{"compound": "Al2SiTe(101)", "space_group": "I-42d, no. 122", "system": "top layer a half layer of Al, then Te", "method": "r2SCAN+rVV10", "outer atoms move out from slab middle (Al) [Å]": -0.86}
{"compound": "intermetallic MnCoPtAl", "space_group": "F-43m, no. 216", "system": "Al_{Mn}^0, 32-atom cell, from the pure elements", "method": "N12", "remark": "doubtful: it includes the strain energy of another functional's geometry", "formation energy [eV]": -1.1}
{"compound": "ZrMoSe3Te", "space_group": "P3m1, no. 156", "system": "+1% biaxial strain in the (0001) plane, other dimensions held", "method": "rVV10", "density of states within about 0.2 eV of the Fermi level [states/eV per atom]": 0.424, "energy relative to the unstrained cell [meV/atom]": 1.821, "mean in-plane stress, positive in tension [GPa]": 1.131}
{"compound": "intermetallic CuInSn", "space_group": "P42/mmc, no. 131", "method": "r2SCAN+D3(BJ)+SOC", "formation energy [eV/atom]": 0.0}
{"compound": "Y2BiSb (yttrium bismuth antimonide)", "space_group": "R-3m, no. 166", "method": "r2SCAN+rVV10", "nearest neighbours (Y–Sb) [Å]": 3.10, "nearest neighbours (Y–Bi) [Å]": 3.14}
{"compound": "K3NaMoWO8", "space_group": "P3m1, no. 156", "system": "+1% uniaxial strain along [11-20], other dimensions held", "method": "HSE06+BSE", "binding energy of the lowest direct exciton [eV]": 3.247, "refractive index at 589 nm with excitons": 1.727}
{"compound": "MgRh2Zn3Si2 (magnesium rhodium zinc silicide)", "space_group": "P3m1, no. 156", "system": "V_{Si}^0 (site 1 of 2), 32-atom cell, from the pure elements", "method": "PET-OMat-S (machine-learned potential)", "formation energy [eV]": 1.8}
{"compound": "MoCo5", "space_group": "P-62m", "method": "r2SCAN", "states at the Fermi level [per eV per atom]": 0.95}
{"compound": "CaAl4", "space_group": "I4/mmm", "method": "r2SCAN", "electrons per atom (filled shells, Al 3p)": 2.4, "band centre from the Fermi level (filled shells, Al 3p) [eV]": -3.43}
{"compound": "PbSiO3 (lead(II) metasilicate)", "space_group": "Pm-3m, no. 221", "system": "-4.5% biaxial strain in the (001) plane", "method": "PET-OMat-S (machine-learned potential)", "energy relative to the unstrained cell [meV/atom]": 36.54, "mean in-plane stress, positive in tension [GPa]": -13.09}
{"compound": "Ca3ZrTi2O9 (calcium zirconium titanium oxide)", "space_group": "P-3m1, no. 164", "method": "TASK", "electron effective mass [m_e]": 0.71}
{"compound": "SrCrVO5 (strontium chromium vanadium oxide)", "space_group": "C2/c, no. 15", "method": "r2SCAN+U", "isochoric specific heat at 298 K [J/(g K)]": 0.551}